DFT results

According to DFT (r2SCAN), monoclinic palladium gold antimonide Pd₃Au₂Sb₂ (C2/m) has an electric field gradient Vzz at Sb of -5.36 ×10²¹ V/m², a ηQ(Sb) of 0.37, a modulus of the antimony nuclear quadrupole coupling e²Qq/h of 70.4 MHz and a highest zero-field quadrupole resonance frequency of the Sb nuclei of 20.6 MHz.
At the DFT (r2SCAN) level, tetragonal Hf-V-Rh compound HfVRh₆ (P4/mmm) shows a mean Bader charge on hafnium atoms of 1.77 e, a mean Bader charge on vanadium atoms of 1.30 e and a mean Bader charge on rhodium atoms of -0.51 e.
At the r2SCAN+rVV10 level, trigonal Mg₅Sn₂Se₃I₈ (P3̄m1) shows a net magnetization of 0.00 μ_B/atom.
At the r2SCAN+U level, monoclinic sodium silver plutonium bromide NaAgPuBr₅ (C2/c) shows an electric field gradient Vzz at Na of 0.91 ×10²¹ V/m², a ηQ(Na) of 0.60, a modulus of the sodium nuclear quadrupole coupling e²Qq/h of 2.28 MHz, a highest zero-field quadrupole resonance frequency of the Na nuclei of 1.21 MHz, an electric field gradient Vzz at Ag of 2.94 ×10²¹ V/m² and a ηQ(Ag) of 0.60.
According to DFT (r2SCAN), trigonal barium calcium gallium oxide BaCaGa₄O₈ (P3̄1m) has an average Bader volume of Ba of 23.3 Å³, an average Bader volume of Ca of 11.9 Å³, an average Bader volume of Ga of 8.7 Å³ and an average Bader volume of O of 15.2 Å³.
At the r2SCAN+rVV10 level, NpBr3 (Cmcm) shows a b-axis electron effective mass of 21 m₀ and an electron effective mass me* along the a direction of 27 m₀.
According to SevenNet-0 (machine-learned potential), rhombohedral Be₂Zn₃SSe₄ (R3m) has a lowest optical phonon frequency at Γ (imaginary shown as negative) of 43.14 1/cm.
At the HSE06 with spin–orbit coupling level, holes in Y(SeO3)F (P21/m) shows a S (600 K, doping 1e+18 cm⁻³) of 750 μV/K, a S (600 K, doping 1e+19 cm⁻³) of 552 μV/K, a S (600 K, doping 1e+20 cm⁻³) of 354 μV/K and a S (600 K, doping 1e+21 cm⁻³) of 163 μV/K.
At the r2SCAN+D3(BJ) level, trigonal ZrPtS₂Se₂ (P3m1) (lattice parameters set to TiPtS₂Se₂ values) shows a calculated bandgap energy of 0.28 eV.
At the HSE06 with spin–orbit coupling level, the interface of AlₓGa₁₋ₓN (x = 0.625) with InₓAl₁₋ₓN (x = 0.0625), pseudomorphic on Al₀.₆₂₅Ga₀.₃₇₅N(101̄0) shows a CBM of In₀.₀₆₂₅Al₀.₉₃₇₅N relative to Al₀.₆₂₅Ga₀.₃₇₅N of 0.136 eV, a calculated Eg(Al₀.₆₂₅Ga₀.₃₇₅N) of 4.62 eV and a calculated Eg(In₀.₀₆₂₅Al₀.₉₃₇₅N) of 4.89 eV.
According to DFT (r2SCAN), orthorhombic K₄BaSi₃O₉ (Ama2) has a dominant Raman mode frequency of 964 1/cm, an area fraction of the most intense Raman line in per cent of 32, a scattering efficiency per unit path length and solid angle of the strongest Raman peak of 27 ×10⁻⁹ per cm per sr, a total Raman scattering efficiency of 83 ×10⁻⁹ per cm per sr and a mean ε∞ of 2.57.
At the r2SCAN+rVV10 level, monoclinic lithium bismuth neptunium telluride Li₂BiNpTe₄ (P2/m) shows a cohesive energy of 3.53 eV per atom, a density of 6.79 g/cc and a SOC-corrected formation energy of -0.880 eV per atom.
At the r2SCAN+rVV10 level, amorphous Zn77Sn13Al10 oxide (remark: a learned potential made the glass) shows a density of 5.542 g/cc, a tensile modulus of 99.188 GPa, a mean number of nearest neighbours around a cation of 4.418, a mean bond length ⟨d⟩ of 1.977 Å and an energy of formation ΔEf of -1.770 eV per atom.
At the r2SCAN+rVV10 level, tetragonal In-Bi compound InBi₂ (I4/mmm) shows an average Bader volume of In of 24.2 Å³ and an average Bader volume of Bi of 33.4 Å³.
At the r2SCAN+rVV10 level, a neutral As vacancy in In8As7P (F-43m) (site 4a at 0 0 0, As-rich) shows an E_f (unrelaxed) of 2.71 eV and a variation of the total magnetic moment of 0.9 μB.
At the hybrid DFT (HSE06) level, Rb4KU3O12 (Im-3m) shows a calculated band gap in one spin channel of 4.21 eV.
According to DFT (r2SCAN), tetragonal Cu-Au-Zn compound CuAuZn (I4mm) (remark: elastically unstable) has an elastic modulus c11 of 137 GPa, an elastic modulus c12 of 141 GPa, an elastic modulus c13 of 139 GPa, an elastic modulus c33 of 184 GPa, an elastic modulus c44 of 66.5 GPa and an elastic modulus c66 of 74.5 GPa.
At the DFT (r2SCAN) level, BaVN2 (P4/nmm) shows a shear modulus G of 41 GPa and a tensile modulus of 108 GPa.
According to DFT (r2SCAN), tetragonal lanthanum rhodium palladium arsenide La₂Rh₃PdAs₄ (P4̄m2) has a bulk modulus −V(∂P/∂V) of 135 GPa.
According to DFT (r2SCAN), rhombohedral strontium zinc rhenium oxide Sr₄ZnRe₂O₁₂ (R3̄m) (remark: has imaginary modes; without LO-TO splitting) has a highest Γ-point phonon frequency of 867 1/cm.
At the r2SCAN+U level, Cr2OsO6 (P42/mnm) shows a mean atomic volume of 10.2 Å3/atom.
According to hybrid DFT (HSE06), orthorhombic Zr-Pd-Sn compound ZrPdSn (Pnma) has a calculated bandgap energy of 0.00 eV.
According to r2SCAN+rVV10, triclinic C₁₀H₁₄O₅ (P1̄) has an energy above the ground-state hull of 246 meV atom⁻¹, a cohesive energy of 4.63 eV per atom and a density of 1.44 g/cc.
According to hybrid DFT (HSE06), Rh3Sn4 (R-3m) (remark: doubtful: it includes the strain energy of another functional's geometry) has a ΔHf of -0.49 eV per atom.